Computed values

compound & space group & functional & remark & result \\
\hline
BaLi$_4$GeSi$_2$ & P4/mmm & BEEF-vdW & - & volume of the conventional unit cell (Z = 1) 175.1 Å³ \\
LaBiSnS$_5$ & Pmc2$_1$ & r2SCAN+rVV10 & - & volume of the conventional unit cell 355.5 Å³; number of formula units Z 2 \\
WTaC$_2$ & Pmm2 & hybrid DFT (HSE06) & - & volume of the conventional unit cell 43.29 Å³; number of formula units Z 1 \\
Ba$_2$HgO$_3$ & R$\bar{3}$m & DFT-PBEsol & - & volume of the conventional unit cell (hexagonal axes) 398.8 Å³; number of atoms in the cell 18; volume per atom 22.16 Å³ \\
ZrGeSi$_2$O$_8$ & P3m1 & MACE-MPA-0 (machine-learned potential) & - & volume of the conventional unit cell 257.9 Å³; number of formula units Z 1 \\
IrCu2 & P-3m1 & PET-OMat-S (machine-learned potential) & - & volume of the conventional unit cell (3 atoms) 38.97 Å³; volume per atom 12.99 Å³ \\
BaGa$_2$P$_2$O$_7$ & R32 & DFT-PBEsol & doubtful: the cell's symmetry or starting geometry may have kept it from a lower structure & volume of the conventional unit cell (hexagonal axes) 604.5 Å³; number of atoms in the cell 36; volume per atom 16.79 Å³ \\
Ba6P2TeBr3 & C2/m & r2SCAN+rVV10 & - & volume of the conventional unit cell (24 atoms) 898.8 Å³ \\
zinc-blende mercury(II) sulfide & - & DFT (r2SCAN) & - & volume of the conventional unit cell 209.4 Å³; number of atoms in the cell 8; volume per atom 26.17 Å³ \\
Nd4V5Si4O22 & P-1 & r2SCAN+U & - & volume of the conventional unit cell (35 atoms) 407.4 Å³ \\
TiO2 & Pnma & GFN1-xTB (tight binding) & doubtful: it relaxed to a cell whose proportions differ from the given one's by over 8% & volume of the conventional unit cell (12 atoms) 178.1 Å³; volume per atom 14.84 Å³ \\
Mo5FeB2 & I4/mcm & DFT (r2SCAN) & - & volume of the conventional unit cell 401.9 Å³; number of formula units Z 4; volume per atom 12.56 Å³ \\
Ca$_4$F$_6$BrCl & Pm & DFT-PBEsol & - & volume of the conventional unit cell 205.2 Å³; number of formula units Z 1 \\
Ga$_2$Se$_2$S & Cm & r2SCAN+D3(BJ) & - & volume of the conventional unit cell (Z = 4) 443.5 Å³ \\
LaCo$_2$B$_2$ & I4/mmm & DFT-PBE & - & volume of the conventional unit cell (Z = 2) 133.4 Å³; volume per atom 13.34 Å³ \\
In$_5$AlAs$_2$P$_2$Sb$_2$ & Pm & DFT (r2SCAN) & - & volume of the conventional unit cell (Z = 1) 344.8 Å³; volume per atom 28.73 Å³ \\
YAu2Si2 & I4/mmm & PET-OMAD-S (machine-learned potential) & - & volume of the conventional unit cell (Z = 2) 179.7 Å³ \\
MgZr$_5$N$_6$ & P$\bar{3}$m1 & r2SCAN+rVV10 & - & volume of the conventional unit cell (12 atoms) 141.5 Å³; volume per atom 11.79 Å³ \\
rutile-type ruthenia & - & DFT-PBEsol & - & volume of the conventional unit cell (Z = 2) 61.76 Å³ \\
Mn2Al3Si2 & Cm & DFT (r2SCAN) & - & volume of the conventional unit cell (14 atoms) 184.5 Å³ \\
Zr$_2$NbAu & P4/mmm & PET-MAD-S 1.6 (machine-learned potential) & - & volume of the conventional unit cell (Z = 1) 80.39 Å³; volume per atom 20.10 Å³ \\
rock-salt LaP & Fm-3m & AM05 & - & volume of the conventional unit cell 214.8 Å³; number of formula units Z 4 \\
GdSI & Pmmn & r2SCAN+rVV10 & - & volume of the conventional unit cell (6 atoms) 209.3 Å³; volume per atom 34.89 Å³ \\
ZrCuSn & P-6m2 & SevenNet-0 (machine-learned potential) & - & volume of the conventional unit cell (6 atoms) 116.7 Å³ \\